First-principles data

We ran HSE06 on V2Mg2O7 (#15) and found that its HSE06 bulk modulus is 68 GPa, its shear modulus (HSE06) is 37 GPa and its HSE06 Young's modulus is 94 GPa.